DFT results

monoclinic HoSc₃V₄Si₄ (space group Pm, monoclinic); PBE; conventional cell volume 205.9 Å³; number of atoms in the cell 12
cubic Mo₃Te (space group Fm3̄m, cubic); LDA; conventional cell volume (Z = 4) 254.9 Å³
trigonal Nb₆CN₂ (space group P312, trigonal); LDA; conventional cell volume 120.1 Å³; number of formula units Z 1
monoclinic NiW₂O₆ (space group C2/m, monoclinic); r²SCAN+U; conventional cell volume (Z = 2) 211.9 Å³
orthorhombic InBPAs (space group Pmn2₁, orthorhombic); SCAN; conventional cell volume 150.2 Å³; number of atoms in the cell 8
cubic Cs₂HfI₆ (space group Fm3̄m, cubic); r²SCAN; conventional cell volume 1646 Å³; number of formula units Z 4
TlBr (space group Cmcm); PET-OMAD-S (machine-learned potential); conventional cell volume (8 atoms) 256.5 Å³
tetragonal BeNaAgSiSe₄ (space group I4̄, tetragonal); HSE06; conventional cell volume 368.9 Å³; number of formula units Z 2